Simulation summary

PBE+D3(BJ) gives BiSbSe2Te (R3m) a cell volume (hexagonal axes) of 431.6 Å³ and a number of formula units Z of 3. r2SCAN+rVV10 gives C8H18Cl6N10P6 (P-1) a cell volume of 551.5 Å³ and a number of atoms in the cell of 48. SevenNet-l3i5 (machine-learned potential) gives ZrIrCuAl (F-43m) a cell volume of 246.5 Å³ and a number of atoms in the cell of 16. r²SCAN predicts that half-Heusler IrTiSb has a cell volume (Z = 4) of 231.4 Å³ and a volume per atom of 19.28 Å³. r²SCAN gives W4LuNa5O16 (C2/m) a cell volume (Z = 2) of 754.5 Å³. GGA-PBEsol gives Sn2CdBeP4 (I-4) a cell volume (Z = 2) of 354.1 Å³ and a volume per atom of 22.13 Å³. PET-OMat-S (machine-learned potential) predicts that Co10RhIr5 (C222) has a cell volume of 388.9 Å³ and a number of atoms in the cell of 32. r2SCAN+U gives V2Ga4O9 (P-3c1) a cell volume (30 atoms) of 295.8 Å³. GGA-PBEsol predicts that Ru9Al7 (Pm-3m) has a cell volume of 211.7 Å³ and a number of atoms in the cell of 16. PBE+D4+SOC gives AlGaIn2Se3S3 (P1) a cell volume of 214.7 Å³ and a number of formula units Z of 1. rev-vdW-DF2 gives Ge3PbC4 (P-6m2) a cell volume of 140.7 Å³, a number of atoms in the cell of 8 and a volume per atom of 17.59 Å³. GGA-PBE gives hexagonal diamond Si (P63/mmc) a cell volume of 81.77 Å³ and a number of atoms in the cell of 4. SevenNet-l3i5 (machine-learned potential) predicts that SnIrF6 (R-3) has a cell volume (hexagonal axes) of 410.5 Å³ and a number of atoms in the cell of 24. PBEsol+U gives lead titanate (R3m) a cell volume (hexagonal axes) of 184.8 Å³, a number of formula units Z of 3 and a volume per atom of 12.32 Å³. r2SCAN+SOC gives Rh2TiV3 (P4mm) a cell volume of 82.82 Å³ and a number of formula units Z of 1. r²SCAN predicts that NiCaNa3Ge (P4/nmm) has a cell volume of 340.3 Å³, a number of formula units Z of 2 and a volume per atom of 28.36 Å³.